Calculations on Zr2Te4O11Cl2 (P-1) with r²SCAN+rVV10 yield a monolayer ionization energy of 7.20 eV, a monolayer electron affinity of 3.14 eV, a layer thickness d (between outermost atomic centres) of 7.85 Å, an interlayer d-spacing of the bulk of 7.96 Å and a closest interlayer contact distance of 3.24 Å.